DFT results

1. Sr2SnSbP (P21/m): r2SCAN+rVV10 ΔE_hull 66 meV per atom, crystal binding energy relative to isolated atoms 3.68 eV atom⁻¹, mass per unit volume 4.48 g/cc, formation energy per atom including spin-orbit coupling -0.938 eV atom⁻¹
2. CsBe2(BO3)F2 (R32): r2SCAN meta-GGA ΔE_hull 0.0 meV per atom, crystal binding energy relative to isolated atoms 5.79 eV atom⁻¹, mass per unit volume 3.36 g/cc
3. Na2MnGaF8 (Cmmm): r2SCAN+U ΔE_hull 29 meV per atom, mass per unit volume 3.56 g/cc
4. Y6NpO12 (R-3): r2SCAN+U ΔE_hull 0.0 meV per atom, mass per unit volume 6.00 g/cc
5. NaBaTiNbO6 (F-43m): r2SCAN meta-GGA ΔE_hull 25 meV per atom, crystal binding energy relative to isolated atoms 6.18 eV atom⁻¹, mass per unit volume 5.27 g/cc
6. Cs2LiRhI6 (P-3m1): r2SCAN+rVV10 ΔE_hull 1 meV per atom, crystal binding energy relative to isolated atoms 2.91 eV atom⁻¹, mass per unit volume 5.01 g/cc, formation energy per atom including spin-orbit coupling -1.124 eV atom⁻¹
7. Cs2KSbCl6 (P21/c): r2SCAN+rVV10 ΔE_hull 14 meV per atom, crystal binding energy relative to isolated atoms 3.19 eV atom⁻¹, mass per unit volume 3.13 g/cc, formation energy per atom including spin-orbit coupling -1.875 eV atom⁻¹
8. PbMnInBr5 (C2/c): r2SCAN+U+rVV10 ΔE_hull 87 meV per atom, mass per unit volume 4.57 g/cc, formation energy per atom including spin-orbit coupling -0.932 eV atom⁻¹
9. ZnFeO(PO4) (Cc): r2SCAN+U ΔE_hull 38 meV per atom, mass per unit volume 4.17 g/cc
10. MgO6H12I8 (P-1): r2SCAN+rVV10 ΔE_hull 0.0 meV per atom, crystal binding energy relative to isolated atoms 3.08 eV atom⁻¹, mass per unit volume 3.69 g/cc, formation energy per atom including spin-orbit coupling -0.908 eV atom⁻¹; vs observed: density = 3.4 g/cm³ (single crystal)
11. C9H10O4 (P21): r2SCAN+rVV10 ΔE_hull 196 meV per atom, crystal binding energy relative to isolated atoms 4.92 eV atom⁻¹, mass per unit volume 1.46 g/cc
12. HfAuIn (F-43m): r2SCAN meta-GGA ΔE_hull 0.0 meV per atom, crystal binding energy relative to isolated atoms 4.58 eV atom⁻¹, mass per unit volume 12.25 g/cc, formation energy per atom including spin-orbit coupling -0.561 eV atom⁻¹